{"compound": "tetragonal ordered Ta₁.₅Nb₀.₅Mo", "space_group": "P4/mmm", "method": "r²SCAN", "volume of the unit cell (6 atoms) [Å³]": 102.6}
{"compound": "orthorhombic Li₂TiO₃", "space_group": "Cmc2₁", "method": "GGA-PBE", "volume of the conventional unit cell (24 atoms) [Å³]": 273.6}
{"compound": "orthorhombic Mn₂HfMoO₈", "space_group": "Cmmm", "method": "GGA-PBEsol", "volume of the unit cell (Z = 2) [Å³]": 249.8}
{"compound": "hexagonal CaOs₃B₂", "space_group": "P6/mmm", "method": "r²SCAN", "volume of the conventional unit cell (6 atoms) [Å³]": 79.86, "volume per atom [Å³]": 13.31}